Calculated properties

Al3As2N in Cmc21, No. 36 by DFT-r2SCAN => mean linear thermal expansion coefficient at 300 K 3.972 10⁻⁶/K, mean Grüneisen parameter at 300 K 0.669, heat capacity at constant pressure at 300 K 120.84 J/(mol K), entropy at 298.15 K 126.66 J/(mol K)
Li2CuRhO4 in P2/m, No. 10 by DFT-r2SCAN => energy above hull 22 meV/atom, cohesive energy 4.34 eV/atom, states at Fermi level 0.39 per eV per atom, unenhanced Sommerfeld coefficient 7.44 mJ/(mol K²), density 5.45 g/cm³
Hf3TiO8 in P-43m, No. 215 by DFT-PBEsol => lowest optical phonon at the zone centre (negative if imaginary) 104.7 cm⁻¹, mean linear thermal expansion coefficient at 300 K 6.940 10⁻⁶/K, mean Grüneisen parameter at 300 K 1.698, heat capacity at constant pressure at 300 K 227.2 J/(mol K), entropy at 298.15 K 226.4 J/(mol K)
LaTiN2 in Pmmn, No. 59 by DFT-r2SCAN => energy above hull 22 meV/atom, cohesive energy 6.26 eV/atom, states at Fermi level 0.39 per eV per atom, unenhanced Sommerfeld coefficient 3.64 mJ/(mol K²), density 6.37 g/cm³